DFT results

At the r2SCAN meta-GGA level, In3Ta3O6(BO3)2 (P-62m) shows an ab-plane hole mass of 2.9 mₑ and a hole eff. mass (c direction) of 0.49 mₑ.